KNaAu2H6 in Cmme by r²SCAN -> mass density 5.88 g/cm^3, energy relative to competing phases 37 meV per atom, atomization energy per atom 2.46 eV/atom
Mg4Mn5(AsO4)6 in C2 by r²SCAN+U -> mass density 4.33 g/cm^3, energy relative to competing phases 28 meV per atom
BaAgSb in P63/mmc by r²SCAN+rVV10 -> mass density 6.52 g/cm^3, energy relative to competing phases -107 meV per atom, atomization energy per atom 3.66 eV/atom
CsMnCrBr6 in P63/mmc by r²SCAN -> mass density 4.22 g/cm^3, energy relative to competing phases 232 meV per atom, atomization energy per atom 2.86 eV/atom
rock-salt BaSe by r²SCAN -> mass density 4.89 g/cm^3, atomization energy per atom 4.67 eV/atom [experimental value: density 5.02 g/cm³ (cubic, 298 K), cohesive energy 800 kJ/mol (heats of formation)]
NaCl-type PrP by r²SCAN+rVV10 -> mass density 5.43 g/cm^3, energy relative to competing phases -239 meV per atom, electronic density of states at the Fermi level N(EF) 0.08 per eV per atom [experimental value: density 5.72 g/cm³]
Sc2MgZrAs4 in Cmmm by r²SCAN -> mass density 5.07 g/cm^3, energy relative to competing phases 26 meV per atom, atomization energy per atom 4.65 eV/atom, electronic density of states at the Fermi level N(EF) 0.12 per eV per atom
SrRh4Si4 in P42/nmc by r²SCAN -> mass density 7.11 g/cm^3, energy relative to competing phases 96 meV per atom, atomization energy per atom 5.52 eV/atom, electronic density of states at the Fermi level N(EF) 0.43 per eV per atom
cubic Laves phase ZrMo2, (001) biaxial strain, ε = +2.4% by PBEsol -> mass density 8.643 g/cm^3, ⟨dNN⟩ 2.793 Å, shortest bond length from Mo to its first coordination sphere 2.658 Å, longest Mo–X distance (X = first-shell neighbor) 2.726 Å, (001) out-of-plane strain -2.813 % [experimental value: unstrained ZrMo2 (C15 Laves, Fd-3m): density 8605 kg/m³, or 8.605 g/cm³ (polycrystal, X-ray density)]
EuRhSi in I41md by r²SCAN -> mass density 7.48 g/cm^3, atomization energy per atom 4.90 eV/atom, electronic density of states at the Fermi level N(EF) 1.21 per eV per atom
Zn2P2S6 in R-3 by r²SCAN -> mass density 3.08 g/cm^3, energy relative to competing phases 12 meV per atom, atomization energy per atom 3.27 eV/atom [experimental value: Zn2P2S6 (monoclinic, C2/m): density 3.18 g/cm³]
L12 LaPd3 by BEEF-vdW -> mass density 9.75 g/cm^3, electronic density of states at the Fermi level N(EF) 0.25 per eV per atom
NaHoTi2O6 in P21/m by r²SCAN -> mass density 5.79 g/cm^3, energy relative to competing phases 27 meV per atom
Li2FeSiO4 in P21/m by r²SCAN+U -> mass density 3.27 g/cm^3, energy relative to competing phases 109 meV per atom
ScBeAl in R-3m by PBE -> mass density 2.86 g/cm^3, energy relative to competing phases 88 meV per atom, atomization energy per atom 4.03 eV/atom, electronic density of states at the Fermi level N(EF) 0.73 per eV per atom
Tb3Fe2N5 in Immm by r²SCAN -> mass density 8.85 g/cm^3, energy relative to competing phases 27 meV per atom
villiaumite (NaF) by PBE -> mass density 2.68 g/cm^3, energy relative to competing phases -1417 meV per atom, atomization energy per atom 3.83 eV/atom [experimental value: density 2.8021 g/cm³ (villiaumite, X-ray), cohesive energy 181.8 kcal/mol]
Li3LaSb2 in P-3m1 by r²SCAN+rVV10 -> mass density 4.86 g/cm^3, energy relative to competing phases -33 meV per atom, atomization energy per atom 3.47 eV/atom
SrAuF in P4/nmm by r²SCAN -> mass density 8.09 g/cm^3, energy relative to competing phases 91 meV per atom, atomization energy per atom 4.46 eV/atom
CsFeMo2O8 in P-3m1 by r²SCAN+U -> mass density 3.71 g/cm^3, energy relative to competing phases -11 meV per atom
CsWO2(AsO4) in Fddd by r²SCAN -> mass density 5.39 g/cm^3, energy relative to competing phases 11 meV per atom, atomization energy per atom 5.15 eV/atom
InVF3 in C2/m by r²SCAN+U -> mass density 3.87 g/cm^3, energy relative to competing phases 81 meV per atom
Cu2S in Cmcm by r²SCAN+rVV10 -> mass density 5.58 g/cm^3, energy relative to competing phases 37 meV per atom, atomization energy per atom 3.97 eV/atom, electronic density of states at the Fermi level N(EF) 0.04 per eV per atom [experimental value: Cu2S (phase not stated): cohesive energy 3.55 eV per atom (heats of formation); Cu2S (α, orthorhombic): density 5.8 g/cm³]
AgAs2O6 in P3112 by r²SCAN -> mass density 5.91 g/cm^3, energy relative to competing phases -28 meV per atom, atomization energy per atom 3.90 eV/atom
Cr2Co4GeTe in P4/mmm by PBE -> mass density 8.73 g/cm^3, energy relative to competing phases 200 meV per atom, atomization energy per atom 4.20 eV/atom, electronic density of states at the Fermi level N(EF) 0.58 per eV per atom
Fr2Rb2V3F10 in C2/m by r²SCAN+U -> mass density 5.09 g/cm^3, energy relative to competing phases 42 meV per atom
GdAu2Si2 in I4/mmm by r²SCAN -> mass density 10.88 g/cm^3, energy relative to competing phases -9 meV per atom, atomization energy per atom 4.64 eV/atom, electronic density of states at the Fermi level N(EF) 0.23 per eV per atom
RbCr(SO4)2 in P-3 by r²SCAN+U -> mass density 3.27 g/cm^3
HgMn3Te4 in I-42m by r²SCAN+rVV10 -> mass density 5.73 g/cm^3, atomization energy per atom 3.08 eV/atom
ordered Mg0.75Zn0.25Se in P-43m by PBEsol -> mass density 3.743 g/cm^3, ⟨dNN⟩ 2.502 Å, a-axis length 5.863 Å, avg. distance from Zn to its 4 NNs 2.465 Å, avg. distance from Mg to its 4 NNs 2.564 Å
Ir3Ge7 in Im-3m by r²SCAN -> mass density 10.93 g/cm^3, energy relative to competing phases 10 meV per atom, atomization energy per atom 5.08 eV/atom, electronic density of states at the Fermi level N(EF) 0.07 per eV per atom
ScF3 in Pm-3m by r²SCAN -> mass density 2.59 g/cm^3, energy relative to competing phases -4220 meV per atom, atomization energy per atom 5.92 eV/atom [experimental value: density 2.5 g/cm³, cohesive energy 5.86 eV per atom (heats of formation)]